Cu10W8O29 (C2/m) / hybrid DFT (HSE06) / theoretical band gap: 1.05 eV
Ba3Ga2GeSi (Imm2) / DFT (r2SCAN) / states at the Fermi level per eV per atom of its element (Ba 5d): 0.49 / states at the Fermi level per eV per atom of its element (Ga 4s): 0.030 / states at the Fermi level per eV per atom of its element (Ga 4p): 0.22 / states at the Fermi level per eV per atom of its element (Ge 4s): 0.005 / states at the Fermi level per eV per atom of its element (Ge 4p): 0.14 / states at the Fermi level per eV per atom of its element (Si 3p): 0.15
ScW2N5 (Cmcm) / PET-MAD, harmonic, on a structure that the potential relaxed and DFT didn't / lowest optical phonon at Γ (negative if imaginary) by a learned potential: -97 cm⁻¹ / highest phonon at Γ without the LO shift by a learned potential: 897 cm⁻¹ / lowest phonon among the waves that double the cell (negative if imaginary) by a learned potential: -91 cm⁻¹ / most imaginary phonon (negative, or 0 if there is none) by a learned potential: -97 cm⁻¹ / top of the phonon spectrum by a learned potential: 988 cm⁻¹
MgHf3Pt2 (Pmc21) / MACE-MPA-0 (machine-learned potential) (remark: without LO-TO splitting) / highest zone-center phonon: 248 cm-1
sinoite (Si2N2O), V_N-V_Si / hybrid DFT (HSE06) (remark: v_N–v_Si can rearrange into a lower defect) / transition level above valence band (+2/+1): 0.39 eV / transition level below conduction band (+2/+1): 6.22 eV / transition level above valence band (+1/0): 0.95 eV / transition level below conduction band (+1/0): 5.65 eV
CuGaSnS4 (I-4) / DFT (r2SCAN) / largest longitudinal e: 0.24 C/m² / largest longitudinal d: 3.7 pC/N / largest shear d: 9.7 pC/N / size of hydrostatic d: 0.0 pC/N / largest longitudinal g: 41.4 mV m/N / largest thickness coupling k2: 0.7 %
RhSbSe (P213) / r²SCAN+rVV10 / lattice thermal conductivity along a at 300 K by the Boltzmann equation in r2SCAN: 18.15 W/(m K) / lattice thermal conductivity along b at 300 K by the Boltzmann equation in r2SCAN: 18.15 W/(m K) / lattice thermal conductivity along c at 300 K by the Boltzmann equation in r2SCAN: 18.15 W/(m K) / free path beyond which half of the heat is carried at 300 K by the Boltzmann equation in r2SCAN: 99.9 nm / mean lattice thermal conductivity with one isotope of each element at 300 K by the Boltzmann equation in r2SCAN: 19.12 W/(m K) / share of the heat-carrying phonons' scattering that is by four-phonon collisions at 300 K by the Boltzmann equation in r2SCAN: 3.6 %
NiAs-type rhodium monotelluride (10-10)/tetragonal copper aluminum diselenide (110) Schottky contact / r²SCAN+rVV10 with HSE06 band edges (remark: this method failed a lab check: a barrier's change between two metals on one substrate) / electron barrier: 1.24 eV / hole barrier: 1.07 eV
BaPd2Zn5 (Immm) / DFT (r2SCAN) / shear modulus: 18.6 GPa / Young's modulus: 49.4 GPa / Poisson ratio: 0.33 / density: 7.25 g/cm³ / hydrostatic bulk modulus: 46.9 GPa / universal anisotropy index: 0.38
perovskite KMgF3 (Pm-3m), Li on Mg's site, in the growth that favours it most / r²SCAN with HSE06 band edges (remark: further charges may be stable) / formation energy with Fermi level at valence band top (charge -1): 3.15 eV
BaBeCl4 (Pnna) / r²SCAN+rVV10 shifted to the HSE06 gap / onset of direct absorption at 1 per μm: 7.29 eV / theoretical onset above band gap: 0.41 eV / onset of direct absorption at 10 per μm: 7.70 eV / direct absorption at 589 nm: 0.00 per μm / efficiency of an ideal solar cell 0.5 μm thick by direct absorption: 0.0 %
orthorhombic antiperovskite Ca3GeO (Pnma), temp. 300 K / DFT (r2SCAN) / lattice thermal conductivity (a): 2.9 W/(m K) / lattice thermal conductivity (b): 2.7 W/(m K) / lattice thermal conductivity (c): 3.0 W/(m K)
C18H20Li2O12 (P-1) / r²SCAN+rVV10 / bulk over shear modulus: 2.23 / longitudinal sound speed: 4.17 km/s / transverse sound speed: 2.21 km/s / mean sound speed: 2.47 km/s / Debye temperature: 355 K / minimum lattice thermal conductivity: 1.1 W/(m K)
AcMo(PO4)2 (P-3) / r²SCAN+U / field gradient Vzz (P): -0.63 ×10²¹ V/m² / field gradient's asymmetry (P): 0.00
Sc6MoO12 (R-3), holes / r²SCAN + SOC / Seebeck coefficient at 300 K (doping 1e+18 per cm³): 694 μV/K / Seebeck coefficient at 300 K (doping 1e+19 per cm³): 497 μV/K / Seebeck coefficient at 300 K (doping 1e+20 per cm³): 308 μV/K / Seebeck coefficient at 300 K (doping 1e+21 per cm³): 144 μV/K
BiAl2SbO8 (Cmmm) / DFT (r2SCAN) / shear modulus: 117 GPa / Young's modulus: 297 GPa / Poisson ratio: 0.27 / density: 6.66 g/cm³ / hydrostatic bulk modulus: 208 GPa / universal anisotropy index: 1.3
Ba2TiSi2O8 (P4bm) / DFT (r2SCAN) / electronic permittivity: 3.16 / ionic permittivity: 10.4 / refractive index: 1.78 / birefringence: 0.030 / reflectance below the gap: 0.078 / electronic polarisability: 19.1 Å³ per formula unit [observed: refractive index = 1.775 (fresnoite), size of the birefringence = 0.01 (fresnoite, single crystal, at 589 nm, synthetic)]
La5GaSe8 (I-4) / HSE06 + SOC / undoped Seebeck coefficient (900 K): 74 μV/K
Sn3NbGa2N2 (P3m1) / BEEF-vdW / density of states within about 0.2 eV of the Fermi level: 0.415 states/eV per atom
Mn3Al (Pmmm) / DFT (r2SCAN) (remark: metallic, and in good metals electrons carry most of the heat) / bulk over shear modulus: 1.32 / longitudinal sound speed: 5.45 km/s / transverse sound speed: 3.34 km/s / mean sound speed: 3.69 km/s / Debye temperature: 457 K / minimum lattice thermal conductivity: 1.2 W/(m K)
ZrRhAuZn (I-4m2) / DFT (r2SCAN) / volume: 16.3 Å³/atom
KYBeF6 (P21/m) / DFT (r2SCAN) / energy above hull: 0.0 meV/atom / cohesive energy: 5.45 eV/atom / density: 3.54 g/cm³
amorphous Si–Sr–Al–Zr–O–N (12 at.% Si, 11.1 at.% Sr, 9.9 at.% Al, 9.9 at.% Zr, 32 at.% O and 25.1 at.% N) / r²SCAN+rVV10 (remark: a learned potential made the glass) / density: 4.01 g/cm³
Hf6NiAlSb (P-6), partner: Mg(0001) / r²SCAN+rVV10 / work of adhesion to Mg(0001) by r2SCAN+rVV10: 2.33 J/m² / wetting ratio with Mg(0001) by r2SCAN+rVV10: 1.65
Y2(CN2)3 (C2/m), point defect O_N, Wyckoff 4i, x = 0.01, y = 0, z = 0.24, at equilibrium with the decomposition phases / r²SCAN with HSE06 band edges / formation energy with Fermi level at valence band top (charge +1): 0.27 eV / formation energy with Fermi level at valence band top (charge 0): 3.37 eV / formation energy with Fermi level at valence band top (charge -1): 6.09 eV
Li6MnBr8 (Fm-3m) / r²SCAN + SOC / magnetic anisotropy constant: -0.0059 MJ/m³ / magnetic anisotropy energy: -0.012 meV per magnetic atom
NiSeO4 (Cmcm) / r²SCAN+U shifted to the HSE06 gap / onset of direct absorption at 1 per μm: 5.11 eV / theoretical onset above band gap: 0.66 eV / onset of direct absorption at 10 per μm: 5.45 eV / direct absorption at 589 nm: 0.00 per μm / efficiency of an ideal solar cell 0.5 μm thick by direct absorption: 0.0 %
LaScGe2O7 (C2), at 300 K / DFT (r2SCAN) / median free path (heat carriers): 23 nm / median speed (heat carriers): 3.0 km/s / median lifetime (heat carriers): 6.5 ps
CaCuZn (Imm2) / DFT (r2SCAN) / field gradient Vzz (Cu): 1.31 ×10²¹ V/m² / field gradient's asymmetry (Cu): 0.67 / quadrupole coupling size (Cu): 6.96 MHz / highest NQR line (Cu): 3.73 MHz / field gradient Vzz (Zn): 1.77 ×10²¹ V/m² / field gradient's asymmetry (Zn): 0.28
LaAg2Al (Pnma) / DFT (r2SCAN) / interband ε2 (3 eV): 9.2 / interband ε2 (5 eV): 6.6
BiF5 (I4/m), Zr on Bi's site / hybrid DFT (HSE06) / transition level above valence band (+1/0): 1.28 eV / transition level below conduction band (+1/0): 2.83 eV / transition level above valence band (0/-1): 2.74 eV / transition level below conduction band (0/-1): 1.37 eV
RbHSO4 (Pc), point defect F_O, Wyckoff position 2a (0.84, 0.49, 0.94) / r²SCAN with HSE06 band edges / zero phonon line (electron capture at charge 0): 3.43 eV / relaxation energy (electron capture at charge 0): 2.11 eV / mean phonon energy (electron capture at charge 0): 78 meV / classical barrier to nonradiative capture (electron capture at charge 0): 0.21 eV / emission peak if radiative (electron capture at charge 0): 1.32 eV / emission width at 300 K (electron capture at charge 0): 1.00 eV